* rutile tin(IV) oxide in No. 136, Al_Sn–In_Sn pair: r2SCAN meta-GGA pair binding energy ((Al_Sn–In_Sn)′ from Al_Sn× + In_Sn′, > 0 is attractive) 0.11 eV, pair binding energy ((Al_Sn–In_Sn)′′ from Al_Sn′ + In_Sn′, > 0 is attractive) -0.33 eV
* Ti₅Ge₄ in No. 62: DFT (PBEsol) maximum phonon energy 44 meV
* K₂MgPu₃O₁₂ in No. 2: r²SCAN shifted to the HSE06 gap long-wavelength refractive index 2.04, electronic dielectric constant 4.17, refractive index at 589 nm 2.19, double refraction at long wavelengths 0.102, Δn(589 nm) 0.252, direct optical absorption onset E_onset at 1 μm⁻¹ 2.51 eV
* Sc₄PS₄ in No. 87: SCAN electronic DOS in a window of about ±0.2 eV centered on the Fermi energy 0.278 states/eV per atom
* delta′-strontium metasilicate: r2SCAN meta-GGA hole eff. mass (b direction) 3.7 m_e, m* of holes at 7° from the c-axis 24 m_e
* Sc₂InSe in No. 166, -1.5% uniaxial strain along [11-20]: r2SCAN meta-GGA atomic volume 22.4 A^3/atom
* MnP₂O₇ in No. 14: r²SCAN+U maximum spin moment within an atomic sphere 2.55 μ_B, energy of the lowest competing magnetic order relative to the lowest altermagnetic order -3.5 meV per magnetic atom
* Ba5Al5Si in P-6m2: r2SCAN meta-GGA ħω_p 2.17 eV, v_F,rms 4.63 ×10⁵ m/s, product of electrical resistivity ρ and carrier mean free path λ 53.2 ×10⁻¹⁶ Ω m², ħω_p,min 1.89 eV, maximum plasma frequency 2.30 eV, product of resistivity and electron mean free path along the most favourable axis 49.2 ×10⁻¹⁶ Ω m²
* Na₂CdBr₃Cl in No. 38: PET-OMAD-S (machine-learned potential) v_t (polycrystal) 1.535 km s⁻¹, Debye temperature from elastic constants 166.7 K
* KLuO₂ in No. 166, at 600 K: r2SCAN meta-GGA median phonon group velocity (heat-carrying modes, minimum-κ direction) 2.2 km s⁻¹, median relaxation time of heat-carrying phonons along the lowest-κ direction 6.9 ps
* RbScGeBr₅Cl in No. 1: PET-OMat-S (machine-learned potential) bulk modulus B_0 12 GPa
* Tl₂Sc₂SnSe₆ in No. 12: r²SCAN+rVV10 V_zz at the Tl nucleus -8.84 ×10²¹ V/m², EFG asymmetry (Tl) 0.11, V_zz at the Sc nucleus -0.33 ×10²¹ V/m², EFG asymmetry (Sc) 0.05, Sc NQCC (absolute value) 1.76 MHz, highest-frequency Sc NQR line 0.376 MHz